Calculated properties

We ran DFT-HSE06 on Nb$_3$Cr$_2$N$_5$ (C2/m, monoclinic) (remark: another spin order may be lower) and found that its total spin moment per formula unit is 5.03 μB.

We ran r²SCANh on Ba$_2$(SeO$_3$)(SeO$_4$) (Pm, monoclinic) and found that its total spin moment per formula unit is 0.00 μB.

We ran DFT-r2SCAN on Li2MoO4 (I-42d) and found that its total spin moment per formula unit is 0.00 μB.

When Co$_6$Cd$_2$CN (P4/mmm, tetragonal) is calculated with DFT-PBE (remark: another spin order may be lower), the total spin moment per formula unit is 5.92 μB.

When Cs$_2$GaTaSe$_3$S$_2$ (C2, monoclinic) is calculated with r²SCAN+rVV10, the total spin moment per formula unit is 0.00 μB.

When Cu$_2$In$_2$Te$_3$S (C2, monoclinic) is calculated with r²SCAN+rVV10, the total spin moment per formula unit is 0.00 μB.

We ran r²SCAN+rVV10 on NaMn$_2$GaSe$_4$ (Pmn2$_1$, orthorhombic) and found that its total spin moment per formula unit is 0.00 μB.

When RbAu (Pm$\bar{3}$m, cubic) is calculated with DFT-PBEsol, the total spin moment per formula unit is 0.00 μB.

We ran DFT-HSE06 on NdTeF (P4/nmm) (remark: 4f moments left out) and found that its total spin moment per formula unit is 0.00 μB.

When Sr2CdWO6 (P21/c) is calculated with DFT-HSE06, the total spin moment per formula unit is 0.00 μB.

We ran DFT-r2SCAN on LaNiSb2 (P4/nmm) and found that its total spin moment per formula unit is 0.00 μB.

We ran rev-vdW-DF2 on YBiTe$_3$ (R3m, rhombohedral) and found that its total spin moment per formula unit is 0.00 μB.

We ran DFT-HSE06 on LiVS$_2$ (C2/m, monoclinic) and found that its total spin moment per formula unit is 0.00 μB.

We ran DFT-PBEsol on MgMnAu$_4$Zn$_2$ (P4/mmm, tetragonal) (remark: another spin order may be lower) and found that its total spin moment per formula unit is 3.99 μB.

When CdSnSeCl2 (Cmcm) is calculated with r²SCAN+rVV10, the total spin moment per formula unit is 0.00 μB.

When Cu3Au-type NiPt$_3$ is calculated with DFT (LDA) (remark: doubtful; other calculations of this phase find no net moment), the total spin moment per formula unit is 1.05 μB.